DFT results

HSE06 hybrid DFT gives C6H4Cl8N2P4 (space group P21/c, No. 14) a computed electronic band gap of 4.27 eV. r2SCAN+rVV10 gives In4Bi5 (space group C2/m) a ρλ product along the least favorable axis of 13.5 ×10⁻¹⁶ Ω m². PET-OMAD-S (machine-learned potential) predicts that ordered Cd0.2Zn0.8O (space group R3m, No. 160) has an elastic stiffness coefficient c44 of 26.37 GPa, a Hill-averaged Poisson ratio of 0.386, a longitudinal wave velocity of the polycrystalline aggregate of 5.396 km/s, a transverse elastic wave velocity in the polycrystal of 2.323 km/s and a θD^el of 336.2 K. r2SCAN+rVV10 predicts that the GaN(110) (F-43m)/Gd2O3(110) (Ia-3) interface has a work per unit area to separate the interface into two free surfaces of 1.46 J/m², a closest atomic contact across the interface of 1.90 Å and an interface dipole of 1.84 eV. r2SCAN+rVV10 predicts that C7H6N6O2 (space group P-1) has a mean atoms-in-molecules (AIM) charge on C of 0.33 e, a mean atoms-in-molecules (AIM) charge on H of 0.25 e, a mean atoms-in-molecules (AIM) charge on O of -0.50 e and a mean atoms-in-molecules (AIM) charge on N of -0.47 e. r2SCAN meta-GGA predicts that Y4Ag3Al (space group Pmm2, No. 25) has a ρλ product along the least favorable axis of 35.8 ×10⁻¹⁶ Ω m² and a degree of spin polarization of the current of 10 %. PET-MAD-S 1.6+D3(BJ) (machine-learned potential) gives Cd3Mg3Se5Te (space group Cm, No. 8) an atomic volume of 28.1 Å³ per atom. HSE06 hybrid DFT predicts that lithium titanyl phosphate (space group P-1, No. 2) has a computed min. direct gap of 4.99 eV and a computed energy gap including spin-orbit interaction of 4.99 eV. r2SCAN meta-GGA gives TaFeAs (space group Pnma, No. 62) a shear modulus of 83 GPa. r2SCAN+U predicts that HfV3O8 (space group Pc, No. 7) has a site magnetic moment (max.) of 0.84 Bohr magnetons, a volume magnetization μ0M of 0.29 T and an E(lowest non-FM order) − E(FM) of 1 meV per magnetic atom. r2SCAN+rVV10 gives the CuAu3(111) (Pm-3m)/Ir(111) (Fm-3m) interface a work per unit area to separate the interface into two free surfaces of 3.42 J/m², a closest atomic contact across the interface of 2.71 Å and a Φ(CuAu3) − Φ(Ir) of -0.30 eV. r2SCAN+rVV10 gives LaAuSb (space group P3m1) a plasma energy of 3.31 eV, a root-mean-square Fermi velocity of 4.32 ×10⁵ m/s, a resistivity–mean free path product (ρλ) of 20.7 ×10⁻¹⁶ Ω m², a ħω_p,min of 3.14 eV, a max. plasma freq. of 3.63 eV and a product of bulk resistivity and mean free path (ρ0λ) along the optimal axis of 16.5 ×10⁻¹⁶ Ω m². r2SCAN with HSE06's shift predicts that amorphous Si0.64Mg0.36O1.64 (remark: a learned potential made the glass) has a computed optical gap E_opt from Tauc extrapolation of 6.265 eV and a refractive index at 633 nm of 1.560. r2SCAN meta-GGA predicts that Cu16Fe7ScSn8Se32 (space group I-42m, No. 121) has a shear modulus of 22 GPa and a Young's modulus of 60 GPa. r2SCAN meta-GGA predicts that ScHf6Zr (space group Amm2) has a CIELAB lightness L* of 80, an a* of -5, a CIE 1976 b* coordinate of 0.00 and a C* value in CIELAB color space of 5. r2SCAN+rVV10 with HSE06 band edges predicts that the MnO(100) (Fm-3m)/Si(100) (Fd-3m) heterointerface has a valence band lineup (MnO measured from Si) of -1.13 eV and a conduction band lineup (MnO measured from Si) of 0.768 eV. r2SCAN+rVV10 predicts that SbAs2Se6 (space group C2/c, No. 15) has an atomic volume of 25.3 Å³ per atom. OFR2 predicts that TiCo3Ni5 (space group Imm2, No. 44) has a magnetization M of 0.66 Bohr magnetons per atom. DD-RSH-CAM predicts that C on O's site in Zn2GaO2N (space group Cmc21) (remark: further charges may be stable) has a (+4/+2) defect level above the top of the valence band of 1.45 eV, a (+4/+2) defect level below the bottom of the conduction band of 2.08 eV, a (+2/0) defect level above the top of the valence band of 2.26 eV, a (+2/0) defect level below the bottom of the conduction band of 1.28 eV, a (0/-1) defect level above the top of the valence band of 2.63 eV and a (0/-1) defect level below the bottom of the conduction band of 0.90 eV. r2SCAN meta-GGA predicts that NaLuO2 (space group R-3m, No. 166) has a 5d orbital population per Lu atom (occupied states) of 1.3, a centre of gravity of the occupied Lu 5d states with respect to the top of the valence band of -2.43 eV, a 4f orbital population per Lu atom (occupied states) of 14, a centre of gravity of the occupied Lu 4f states with respect to the top of the valence band of -1.67 eV, a 2p orbital population per O atom (occupied states) of 5.0 and a centre of gravity of the occupied O 2p states with respect to the top of the valence band of -1.86 eV. r2SCAN meta-GGA gives TlSr2OsO6 (space group P1, No. 1) an absolute difference between majority- and minority-spin VBM energies of 0.58 eV and a CBM offset between the two spin channels of 0.08 eV. r2SCAN+D3(BJ)-ATM predicts that Mg3Zn4O7 (space group R3m, No. 160) (remark: doubtful: it includes the strain energy of another functional's geometry) has a formation energy of -2.16 eV atom⁻¹. r2SCAN with spin–orbit coupling predicts that Sr6GaN5 (space group P63/mcm, No. 193) (remark: The undoped crystal's own electrons and holes change the coefficient by 10 μV/K or more up to 10¹⁹ per cm³ at 600 K and up to 10²⁰ at 900 K, and the second set's often at heavier doping and lower temperature too. Those values, of which some even have their sign reversed, hang on the gap, and on giving electrons and holes the same relaxation time. r2SCAN usually makes a gap too narrow. HSE06 gives these bands a gap of 1.17 eV) has a thermoelectric power of the undoped crystal at room temperature with density-of-states scattering of -895 μV K⁻¹, a thermoelectric power of the undoped crystal at 600 K with density-of-states scattering of -450 μV K⁻¹ and a thermoelectric power of the undoped crystal at 900 K with density-of-states scattering of -295 μV K⁻¹. r2SCAN meta-GGA gives Rb2SnTe3O12 (space group R-3m) an energy above the convex hull of 0.0 meV/atom, an atomisation energy per atom of 3.98 eV atom⁻¹, a mass density of 5.40 g/cm³ and a formation energy per atom including spin-orbit coupling of -1.431 eV atom⁻¹. r2SCAN meta-GGA gives PtAu3Zn8 (space group Fmmm, No. 69) a computed electronic band gap of 0.00 eV. r2SCAN meta-GGA gives Sr4InGa (space group P-1) a formation energy of -0.35 eV atom⁻¹. r2SCAN+rVV10 predicts that Ba2CuSi (space group R3m) has a formation energy of -0.31 eV atom⁻¹. r2SCAN+rVV10 gives TaMoSe4 (space group P-6m2, No. 187) (remark: metallic, and in good metals electrons carry most of the heat) a B/G of 1.63, a longitudinal sound velocity vL of 3.42 km/s, a sound velocity vT (shear mode) of 1.99 km/s, an average sound velocity of 2.20 km/s, a θ_Debye of 236 K and a minimum lattice thermal conductivity κ_min of 0.53 W/(m K). r2SCAN+rVV10 predicts that CuGaTeSe (space group Cc, No. 9) (at 300 K) has a cutoff frequency for 50% of the phonon heat transport in 100 nm grains of 49 cm-1 and a cutoff frequency for 90% of the phonon heat transport in 100 nm grains of 102 cm-1. HSE06 hybrid DFT gives the barium 3d5/2 core state in BaTeF6 (space group Fdd2, No. 43) an EB measured from E_VBM of 772.43 eV. r2SCAN meta-GGA gives La4Cu4O4Se3S (space group P4mm, No. 99) a maximum longitudinal piezoelectric stress coefficient of 0.10 C/m², a maximum longitudinal piezoelectric strain constant of 1.1 pC/N, a maximum shear piezoelectric coefficient d of 2.4 pC/N, a hydrostatic d coefficient magnitude of 0.7 pC/N, a maximum longitudinal piezoelectric voltage coefficient g33* of 6.6 mV m/N and a (k_t²)_max of 0.0 %. HSE06 with spin–orbit coupling gives negative charge carriers (e⁻) in NaCd4P3 (space group R-3m, No. 166) a thermoelectric power (TEP) at room temperature with doping of 1e+18 per cubic centimetre of -196 μV K⁻¹, a thermoelectric power (TEP) at room temperature with doping of 1e+19 per cubic centimetre of -69 μV K⁻¹ and a thermoelectric power (TEP) at room temperature with doping of 1e+20 per cubic centimetre of -27 μV K⁻¹.